When aluminum(111) with a ferroelectric orthorhombic hafnium oxide (210) overlayer is calculated with r²SCAN+rVV10 (remark: this method missed its lab check), the total (electronic + ionic) dielectric constant of the film's bulk phase along the interface normal is 19.4 and the bulk electronic dielectric constant of the film material normal to the interface is 4.71.
When Fm-3m SrF2(111) on monolayer InSe is calculated with r²SCAN+rVV10 (remark: this method missed its lab check), the total (electronic + ionic) dielectric constant of the film's bulk phase along the interface normal is 6.49 and the bulk electronic dielectric constant of the film material normal to the interface is 2.18.